Task: estimate the r2SCAN+rVV10 result for triclinic C15H16AgN3O3S in P-1.
Answer: occupation n_4d per Ag atom 9.9, centre of gravity of the occupied Ag 4d states with respect to the top of the valence band -2.51 eV, occupation n_2p per C atom 2.7, centre of gravity of the occupied C 2p states with respect to the top of the valence band -5.47 eV, occupation n_2p per O atom 4.7 and centre of gravity of the occupied O 2p states with respect to the top of the valence band -3.71 eV

Task: estimate the r²SCAN result for LaY<sub>2</sub>Ag in No. 123.
Answer: occupation n_5d per La atom 2.5, band center ε_5d − E<sub>F</sub> of occupied La states -0.95 eV, occupation n_4f per La atom 0.1, band center ε_4f − E<sub>F</sub> of occupied La states -0.58 eV, occupation n_4d per Y atom 2.0 and band center ε_4d − E<sub>F</sub> of occupied Y states -1.25 eV

Task: estimate the r²SCAN result for Sr3EuIrO6 in R-3c.
Answer: occupation n_5d per Eu atom 1.2, centre of gravity of the occupied Eu 5d states with respect to the top of the valence band -3.88 eV, occupation n_4f per Eu atom 6.4, centre of gravity of the occupied Eu 4f states with respect to the top of the valence band -0.95 eV, occupation n_5d per Ir atom 7.0 and centre of gravity of the occupied Ir 5d states with respect to the top of the valence band -2.90 eV

Q: What does r²SCAN give for Ti6NbGa5 in Immm?
A: The occupation n_3d per Ti atom is 2.9, the band center ε_3d − E<sub>F</sub> of occupied Ti states is -1.67 eV, the occupation n_4d per Nb atom is 4.5, the band center ε_4d − E<sub>F</sub> of occupied Nb states is -1.68 eV, the occupation n_4s per Ga atom is 1.2 and the band center ε_4s − E<sub>F</sub> of occupied Ga states is -7.07 eV.

Task: estimate the r2SCAN+rVV10 result for Rb2PtCl4F2 in I4/mmm.
Answer: occupation n_4p per Rb atom 6.0, centre of gravity of the occupied Rb 4p states with respect to the top of the valence band -8.55 eV, occupation n_5d per Pt atom 7.8, centre of gravity of the occupied Pt 5d states with respect to the top of the valence band -3.22 eV, occupation n_3p per Cl atom 5.4 and centre of gravity of the occupied Cl 3p states with respect to the top of the valence band -1.83 eV

Task: estimate the r2SCAN+U result for monoclinic CeFe2F8 in Cm.
Answer: occupation n_5d per Ce atom 0.9, centre of gravity of the occupied Ce 5d states with respect to the top of the valence band -6.20 eV, occupation n_4f per Ce atom 1.1, centre of gravity of the occupied Ce 4f states with respect to the top of the valence band -0.37 eV, occupation n_3d per Fe atom 5.8 and centre of gravity of the occupied Fe 3d states with respect to the top of the valence band -5.92 eV

Task: estimate the r²SCAN result for Na<sub>2</sub>Mg<sub>2</sub>P<sub>3</sub>O<sub>9</sub>N in No. 198.
Answer: occupation n_3p per P atom 1.1, centre of gravity of the occupied P 3p states with respect to the top of the valence band -4.96 eV, occupation n_2p per O atom 5.2, centre of gravity of the occupied O 2p states with respect to the top of the valence band -2.44 eV, occupation n_2p per N atom 4.4 and centre of gravity of the occupied N 2p states with respect to the top of the valence band -3.75 eV

Task: estimate the r²SCAN result for Ti<sub>2</sub>CrGe<sub>2</sub> in No. 127.
Answer: occupation n_4p per Ge atom 3.1 and band center ε_4p − E<sub>F</sub> of occupied Ge states -3.57 eV

Task: estimate the r²SCAN result for BaCa<sub>2</sub>WN<sub>4</sub> in No. 31.
Answer: occupation n_5p per Ba atom 5.9, centre of gravity of the occupied Ba 5p states with respect to the top of the valence band -11.78 eV, occupation n_5d per W atom 3.7, centre of gravity of the occupied W 5d states with respect to the top of the valence band -3.09 eV, occupation n_2p per N atom 4.5 and centre of gravity of the occupied N 2p states with respect to the top of the valence band -1.72 eV

Task: estimate the r²SCAN result for RhPd<sub>4</sub>Ag in No. 70.
Answer: occupation n_4d per Rh atom 8.2, band center ε_4d − E<sub>F</sub> of occupied Rh states -2.25 eV, occupation n_4d per Pd atom 9.3, band center ε_4d − E<sub>F</sub> of occupied Pd states -2.49 eV, occupation n_4d per Ag atom 9.8 and band center ε_4d − E<sub>F</sub> of occupied Ag states -4.33 eV

Task: estimate the r2SCAN+U result for Ca<sub>5</sub>Cr<sub>3</sub>O<sub>12</sub> in No. 62.
Answer: occupation n_3d per Cr atom 4.0, band center ε_3d − E<sub>F</sub> of occupied Cr states -4.85 eV, occupation n_2p per O atom 5.0 and band center ε_2p − E<sub>F</sub> of occupied O states -4.20 eV

Task: estimate the r2SCAN+rVV10 result for BaGeSiS<sub>4</sub> in No. 11.
Answer: occupation n_3p per S atom 4.8 and centre of gravity of the occupied S 3p states with respect to the top of the valence band -2.28 eV